{"formula": "ScTi2Nb", "sg": "P4/mmm", "xc": "DFT-r2SCAN", "calculated bandgap [eV]": 0.0}
{"formula": "orthorhombic Ba1 Ca1 Mg1 Sb2", "sg": "Cmc2₁, #36", "xc": "r2SCAN+rVV10", "calculated bandgap [eV]": 0.6}
{"formula": "monoclinic Li3 Np2 Pa1 Te6", "sg": "C2/m, #12", "xc": "DFT-HSE06", "calculated bandgap [eV]": 0.0}
{"formula": "Cu3O2(BO3)", "sg": "P21/c", "xc": "DFT-HSE06", "calculated bandgap [eV]": 1.1}